First-principles data

According to r2SCAN+rVV10, BaSrTe2 (R-3m, no. 166) (calculated at 300 K) has a median mean free path of heat carriers of 30 nm, a median group velocity v_g of the heat carriers of 1.7 km s⁻¹ and a median lifetime of heat-carrying phonons of 15 ps.
According to LDA, Li7TaO6 (R3, no. 146) has a volume per atom of 8.8 Å³/atom.
According to r2SCAN+rVV10, amorphous 42.7ZnO·16.7Al2O3·16.7In2O3·24ZrO2 (remark: a learned potential made the glass) has a specific heat capacity in the harmonic approximation at 500 K of 0.564 kJ/(kg K) and a specific heat capacity in the harmonic approximation at 600 K of 0.583 kJ/(kg K).
At the r2SCAN and r2SCAN+rVV10 level, Hg2BeTe3 (Cmc2_1, no. 36) shows an ε(0) of 15.9.
According to r2SCAN, CdSnS2 (C2/m, no. 12) ((001)-plane biaxial strain: -2.4%) has a lowest Γ-point phonon frequency excluding acoustic modes (imaginary reported as negative) of -38.11 1/cm.
At the r2SCAN+rVV10 with HSE06 band edges level, a germanium vacancy in Ge4Se9 (Pca2_1, no. 29) (position 4a, x/a = 0.17, y/b = 0.81, z/c = 0.92) (remark: further charges may be stable) shows a ZPL energy for hole capture by the -1 charge state of 1.53 eV, a relaxation energy for hole capture in charge state -1 of 0.91 eV, a mean energy of the phonons coupled to hole capture by a centre of charge -1 of 11 meV, a HR factor S, lower limit (h⁺ capture, charge state -1) of 82.2, a classical barrier for nonradiative hole capture in charge state -1 of 0.11 eV and a free-to-bound emission peak (radiative hole capture, initial q = -1) of 0.62 eV.
At the MACE-MPA-0 (machine-learned potential) level, GeSn4S5 (R-3m) shows a lowest Γ-point phonon frequency excluding acoustic modes (imaginary reported as negative) of -57.31 1/cm.
According to r2SCAN, YNiIrSi2 (I-4m2, no. 119) has a resistivity–mean free path product along the worst axis of 22.9 ×10⁻¹⁶ Ω m².